Task: estimate the DFT-r2SCAN result for Sc4Ru5Al [P4/mmm].
Answer: volume-specific absorption cross-section σ_abs/V of a small sphere in H₂O (400–700 nm) 17 μm²/μm³ and volume-specific absorption cross-section σ_abs/V of a small sphere in H₂O (700–1350 nm) 8.0 μm²/μm³